titanium aluminum carbide (Ti₄Al₂C₃) (P-3m1, no. 164) | r²SCAN | volume of the unit cell (9 atoms) 114.4 Å³ | volume per atom 12.71 Å³
lanthanum magnesium oxide (La₂MgO₄) (Pnma, no. 62) | r²SCAN | volume of the unit cell 469.0 Å³ | number of atoms in the cell 28
hafnium nickel phosphide (Hf₂Ni₂P₃) (C2/m, no. 12) | r²SCAN | volume of the unit cell 412.4 Å³ | number of atoms in the cell 28
cubic CsPbCl₃ (Pm-3m, no. 221) | GGA-PBEsol | volume of the unit cell 177.3 Å³ | number of atoms in the cell 5
mercury zinc sulfide (HgZnS₂) (P3m1, no. 156) | PET-MAD-S 1.6 (machine-learned potential) | volume of the unit cell 90.61 Å³ | number of formula units Z 1
Sn2CGe (P3m1) | GGA-PBEsol | volume of the unit cell 173.8 Å³ | number of formula units Z 2
SrAuSb (P-6m2) | r2SCAN+rVV10 | volume of the unit cell (Z = 1) 84.42 Å³ | volume per atom 28.14 Å³
intermetallic LiRhNiIn (F-43m, no. 216) | MACE-MPA-0 (machine-learned potential) | volume of the unit cell (16 atoms) 234.5 Å³
hafnium nickel germanide (HfNi₃Ge₂) (C2/m, no. 12) | r²SCAN | volume of the unit cell (Z = 6) 492.5 Å³
cesium neptunium bromide (Cs₂NpBr₈) (C2/m, no. 12) | r2SCAN+rVV10 | volume of the unit cell (22 atoms) 954.4 Å³ | volume per atom 43.38 Å³
Mg₂SeI₂ (P-3m1, no. 164) | r2SCAN+D3(BJ) | volume of the unit cell 140.2 Å³ | number of atoms in the cell 5 | volume per atom 28.05 Å³
TiSiO₄ (P6₃mc, no. 186) | MACE-MPA-0 (machine-learned potential) | volume of the unit cell 250.1 Å³ | number of atoms in the cell 12 | volume per atom 20.84 Å³
tin platinum oxide (SnPtO₄) (I4₁md, no. 109) | r²SCAN | volume of the unit cell 277.5 Å³ | number of atoms in the cell 24
scandium niobium silicide (ScNb₂Si₂) (P4/mbm, no. 127) | r2SCAN+SOC | volume of the unit cell 164.3 Å³ | number of formula units Z 2
ZrSnSe4 (P3m1) | LDA | volume of the unit cell 147.9 Å³ | number of formula units Z 1 | volume per atom 24.66 Å³
TiSn₃S₅Se₃ (R3m, no. 160) | r²SCAN | volume of the unit cell (hexagonal axes, Z = 3) 870.4 Å³
magnesium cobalt silicide (MgCoSi₂) (Cmcm, no. 63) | r²SCAN | volume of the unit cell (16 atoms) 217.1 Å³
Na₄Sn₃GeP₄ (P3m1, no. 156) | r2SCAN+rVV10 | volume of the unit cell 292.2 Å³ | number of formula units Z 1
intermetallic MoAgZn₂ (P4/mmm, no. 123) | WC | volume of the unit cell 58.96 Å³ | number of atoms in the cell 4 | volume per atom 14.74 Å³
low-pressure Mg₃BN₃ | HSE | volume of the unit cell 173.0 Å³ | number of atoms in the cell 14 | volume per atom 12.36 Å³
HgMg₃S₂Se₂ (Pmm2, no. 25) | GGA-PBEsol | volume of the unit cell 199.5 Å³ | number of atoms in the cell 8 | volume per atom 24.94 Å³
AlI3 (C2/m) | r2SCAN+D4 | volume of the unit cell 668.0 Å³ | number of formula units Z 4 | volume per atom 41.75 Å³
HgZnTe2 (R3m) | r²SCAN | volume of the unit cell (hexagonal axes) 382.9 Å³ | number of formula units Z 3 | volume per atom 31.91 Å³
TlPbI3 (Cmcm) | r²SCAN | volume of the unit cell (Z = 4) 845.2 Å³